Computed values

compound  symmetry  method  result
HfTaV4  R-3m  DFT (PBE)  unit-cell volume (hexagonal axes, Z = 6) 566.3 Å³
monoclinic AsGa3N2PSb  Cm, monoclinic  DFT (PBE)  unit-cell volume 290.5 Å³; number of atoms in the cell 16
cubic BeNi  Pm-3m, cubic  CHGNet 0.3.0 (machine-learned potential)  unit-cell volume (Z = 1) 17.62 Å³
orthorhombic MoS4Sn  Imma, orthorhombic  DFT (PBEsol)  unit-cell volume (Z = 4) 523.9 Å³
monoclinic S4TiZr  Cm, monoclinic  r2SCAN+D3(BJ)  unit-cell volume 255.2 Å³; number of formula units Z 2; volume per atom 21.26 Å³
cubic TaW3  Fm-3m, cubic  r2SCAN meta-GGA  unit-cell volume 261.0 Å³; number of atoms in the cell 16
cubic TeZn2  Fm-3m, cubic  r2SCAN+rVV10  unit-cell volume (Z = 4) 296.5 Å³; volume per atom 24.71 Å³
YScSe2  R3m  mBEEF  unit-cell volume (hexagonal axes) 269.7 Å³; number of atoms in the cell 12
zinc blende AlAs  -  r2SCAN meta-GGA  unit-cell volume 183.1 Å³; number of formula units Z 4
low-temperature monoclinic BaBiO3  P21/c, monoclinic  MACE-MPA-0 (machine-learned potential)  unit-cell volume 343.8 Å³; number of atoms in the cell 20
MgBe2P2  P-3m1  DFT-LDA  unit-cell volume (Z = 1) 68.82 Å³
rhombohedral AgCl6CuNaSc  R3, rhombohedral  HSEsol+SOC  unit-cell volume (hexagonal axes, 30 atoms) 681.1 Å³; volume per atom 22.70 Å³